First-principles data

compound; space group; case; method; remark; result
α-Si₃N₄; P31c; Be(Si) center, site 6c at 0.09 0.83 0.29, in the growth that favours it most; r2SCAN with HSE06 band edges; further charges may be stable; "formation energy with Fermi level at valence band top (charge 0) 4.40 eV; formation energy with Fermi level at valence band top (charge -1) 5.38 eV; formation energy with Fermi level at valence band top (charge -2) 7.23 eV"
CuTiPSe₅; P1̄; Hᵢ center, in the growth that favours it most; r2SCAN+rVV10 with HSE06 band edges; -; "formation energy with Fermi level at valence band top (charge +1) 0.45 eV; formation energy with Fermi level at valence band top (charge 0) 1.17 eV; formation energy with Fermi level at valence band top (charge -1) 2.00 eV"
Ga₅As₃S₃; Pmm2; As(S) center, site 2h at 0.5 0.34 0.27, in the growth that favours it most; r2SCAN with HSE06 band edges; further charges may be stable; "formation energy with Fermi level at valence band top (charge 0) 0.91 eV; formation energy with Fermi level at valence band top (charge -1) 1.37 eV"
yttrium gallium garnet (Y₃Ga₅O₁₂); -; Mg(Y) center, in the growth that favours it most; r2SCAN with HSE06 band edges; further charges may be stable; "formation energy with Fermi level at valence band top (charge +1) 3.00 eV; formation energy with Fermi level at valence band top (charge 0) 2.54 eV; formation energy with Fermi level at valence band top (charge -1) 3.99 eV"
NaTa3O8; Ibam; N on O's site, site 16k at 0.19 0.36 0.3, in the growth that favours it most; r2SCAN with HSE06 band edges; further charges may be stable; "formation energy with Fermi level at valence band top (charge +3) -2.89 eV; formation energy with Fermi level at valence band top (charge +2) -1.11 eV; formation energy with Fermi level at valence band top (charge +1) 0.72 eV; formation energy with Fermi level at valence band top (charge 0) 2.62 eV; formation energy with Fermi level at valence band top (charge -1) 4.33 eV"
Ba₃Ir(CN)₃; P6₃/m; O(N) center, in the growth that favours it most; r2SCAN with HSE06 band edges; further charges may be stable; "formation energy with Fermi level at valence band top (charge +1) 1.29 eV; formation energy with Fermi level at valence band top (charge -1) 3.00 eV"
AlPS₄; P4̄2c; Sᵢ center, in the growth that favours it most; r2SCAN+rVV10 with HSE06 band edges; -; "formation energy with Fermi level at valence band top (charge +2) 0.56 eV; formation energy with Fermi level at valence band top (charge +1) 0.33 eV; formation energy with Fermi level at valence band top (charge 0) 0.76 eV; formation energy with Fermi level at valence band top (charge -1) 3.94 eV; formation energy with Fermi level at valence band top (charge -2) 6.45 eV"
MgZnSe₂; P4̄m2; Fe(Mg) center, in the growth that favours it most; r2SCAN+rVV10 with HSE06 band edges; -; "formation energy with Fermi level at valence band top (charge +2) -0.12 eV; formation energy with Fermi level at valence band top (charge +1) -0.80 eV; formation energy with Fermi level at valence band top (charge 0) 0.26 eV; formation energy with Fermi level at valence band top (charge -1) 3.14 eV"
Ba₃SrSb₂O₉; P1̄; K(Ba) center, site 2i at 0.36 0.68 0.6, in the growth that favours it most; r2SCAN with HSE06 band edges; further charges may be stable; "formation energy with Fermi level at valence band top (charge +1) 1.23 eV; formation energy with Fermi level at valence band top (charge 0) 1.15 eV; formation energy with Fermi level at valence band top (charge -1) 2.35 eV"
Bi₆WO₁₂; R3̄; vanadium substitutional on W, in the growth that favours it most; r2SCAN+rVV10 with HSE06 band edges; -; "formation energy with Fermi level at valence band top (charge -1) 2.58 eV; formation energy with Fermi level at valence band top (charge -2) 4.69 eV"
Cd₃ZnO₄; Pmn2₁; F(O) center, site 2a at 0 0.83 0.14, in the growth that favours it most; r2SCAN with HSE06 band edges; Its formation energy is below zero at every Fermi level, so either the crystal takes up this defect in bulk, or a competing phase that would limit it isn't listed; "formation energy with Fermi level at valence band top (charge +1) -1.76 eV; formation energy with Fermi level at valence band top (charge 0) -0.47 eV"
Cs2LiScCl6; R-3m; O on Cl's site, site 18h at 0.16 0.84 0.04, in the growth that favours it most; r2SCAN+rVV10 with HSE06 band edges; -; "formation energy with Fermi level at valence band top (charge +1) 0.82 eV; formation energy with Fermi level at valence band top (charge 0) 2.30 eV; formation energy with Fermi level at valence band top (charge -1) 3.88 eV"
Y₃O₄Br; Cmcm; Zr(Y) center, site 4c at 0 0.38 0.25, in the growth that favours it most; r2SCAN with HSE06 band edges; further charges may be stable; "formation energy with Fermi level at valence band top (charge +1) -4.12 eV; formation energy with Fermi level at valence band top (charge -1) 7.04 eV"
Li₂ZnSnSe₄; Pc; Mg(Li) center, site 2a at 0.25 0.34 0.76, in the growth that favours it most; r2SCAN with HSE06 band edges; -; "formation energy with Fermi level at valence band top (charge +1) -1.09 eV; formation energy with Fermi level at valence band top (charge -1) 3.11 eV"
Cu₃NbSe₂S₂; Cmm2; Ti(Nb) center, in the growth that favours it most; r2SCAN with HSE06 band edges; -; "formation energy with Fermi level at valence band top (charge 0) 0.65 eV; formation energy with Fermi level at valence band top (charge -1) 0.88 eV"
monoclinic SrAl₂O₄; -; Hᵢ center, in the growth that favours it most; r2SCAN with HSE06 band edges; -; "formation energy with Fermi level at valence band top (charge +1) -1.98 eV; formation energy with Fermi level at valence band top (charge -1) 6.19 eV"
CdZnTe₂; Cm; Dy(Cd) center, site 2a at 0.24 0 0.91, in the growth that favours it most; r2SCAN+rVV10 with HSE06 band edges; -; "formation energy with Fermi level at valence band top (charge +1) 0.13 eV; formation energy with Fermi level at valence band top (charge -1) 3.49 eV; formation energy with Fermi level at valence band top (charge -2) 6.06 eV"
Mg2SnGeP4; I-4; V on Sn's site, in the growth that favours it most; r2SCAN with HSE06 band edges; -; "formation energy with Fermi level at valence band top (charge +1) 1.32 eV; formation energy with Fermi level at valence band top (charge 0) 1.69 eV; formation energy with Fermi level at valence band top (charge -1) 2.83 eV; formation energy with Fermi level at valence band top (charge -2) 5.26 eV; formation energy with Fermi level at valence band top (charge -3) 8.21 eV"
HgZn₂Te₃; Cc; N(Te) center, site 4a at 0.13 0.26 0.87, in the growth that favours it most; r2SCAN+rVV10 with HSE06 band edges; -; "formation energy with Fermi level at valence band top (charge 0) 3.56 eV; formation energy with Fermi level at valence band top (charge -1) 3.58 eV"
GaAl3N4; Pm; interstitial Al, in the growth that favours it most; r2SCAN with HSE06 band edges; -; "formation energy with Fermi level at valence band top (charge +3) -0.18 eV; formation energy with Fermi level at valence band top (charge -2) 20.86 eV"
calcium titanate-type MgAl₂O₄; -; Hᵢ center, in the growth that favours it most; r2SCAN with HSE06 band edges; further charges may be stable; "formation energy with Fermi level at valence band top (charge +1) -1.69 eV; formation energy with Fermi level at valence band top (charge -1) 8.94 eV"
ZrS₃; Cmcm; Cl(S) center, site 4c at 0 0.72 0.25, in the growth that favours it most; r2SCAN+rVV10 with HSE06 band edges; -; "formation energy with Fermi level at valence band top (charge +1) -0.41 eV; formation energy with Fermi level at valence band top (charge -1) 2.78 eV"
InAl2As3; Cc; As on Al's site, site 4a at 0.0 0.42 1, in the growth that favours it most; r2SCAN+rVV10 with HSE06 band edges; -; "formation energy with Fermi level at valence band top (charge +2) 0.05 eV; formation energy with Fermi level at valence band top (charge +1) 0.65 eV; formation energy with Fermi level at valence band top (charge 0) 1.70 eV; formation energy with Fermi level at valence band top (charge -1) 3.63 eV; formation energy with Fermi level at valence band top (charge -2) 5.77 eV"
half-Heusler ScNiSb; F4̄3m; Sn(Sb) center, in the growth that favours it most; r2SCAN with HSE06 band edges; Its formation energy is below zero at every Fermi level, so either the crystal takes up this defect in bulk, or a competing phase that would limit it isn't listed; "formation energy with Fermi level at valence band top (charge 0) -0.28 eV; formation energy with Fermi level at valence band top (charge -1) -0.25 eV"
BaPtCl6; C2/c; O on Cl's site, site 8f at 0.2 0.49 0.5, in equilibrium with the phases into which the crystal would decompose; r2SCAN+rVV10 with HSE06 band edges; -; "formation energy with Fermi level at valence band top (charge +1) 1.59 eV; formation energy with Fermi level at valence band top (charge 0) 1.63 eV; formation energy with Fermi level at valence band top (charge -1) 3.77 eV"
Ca2BiGaO6; P21/c; Si on Ga's site, in equilibrium with the phases into which the crystal would decompose; r2SCAN with HSE06 band edges; further charges may be stable; "formation energy with Fermi level at valence band top (charge +1) -0.21 eV; formation energy with Fermi level at valence band top (charge 0) 2.51 eV"
walstromite (BaCa₂Si₃O₉); -; V(O) center, site 2i at 0.23 0.6 0.88, in the growth that favours it most; r2SCAN with HSE06 band edges; further charges may be stable; "formation energy with Fermi level at valence band top (charge +2) -4.01 eV; formation energy with Fermi level at valence band top (charge +1) -1.42 eV; formation energy with Fermi level at valence band top (charge 0) 1.09 eV; formation energy with Fermi level at valence band top (charge -1) 7.32 eV; formation energy with Fermi level at valence band top (charge -2) 14.15 eV"
WO(P₂O₇); C2/m; Cuᵢ center, in the growth that favours it most; r2SCAN+rVV10 with HSE06 band edges; further charges may be stable; "formation energy with Fermi level at valence band top (charge +2) -4.03 eV; formation energy with Fermi level at valence band top (charge +1) -2.33 eV; formation energy with Fermi level at valence band top (charge 0) 0.56 eV"
AgPO₃; P2₁/c; V(Ag) center, in the growth that favours it most; r2SCAN with HSE06 band edges; further charges may be stable; "formation energy with Fermi level at valence band top (charge 0) 0.59 eV; formation energy with Fermi level at valence band top (charge -1) 1.75 eV"
double perovskite Ca₃TeO₆; -; Oᵢ center, in the growth that favours it most; r2SCAN with HSE06 band edges; -; "formation energy with Fermi level at valence band top (charge +1) 1.40 eV; formation energy with Fermi level at valence band top (charge 0) 2.42 eV; formation energy with Fermi level at valence band top (charge -2) 9.45 eV"
AgTaO₃; R3̄c; Cl(O) center, in equilibrium with the phases into which the crystal would decompose; r2SCAN with HSE06 band edges; further charges may be stable; formation energy with Fermi level at valence band top (charge 0) 4.68 eV
hexagonal Y₂O₂S; -; F(S) center, in the growth that favours it most; r2SCAN with HSE06 band edges; -; formation energy with Fermi level at valence band top (charge +1) -2.64 eV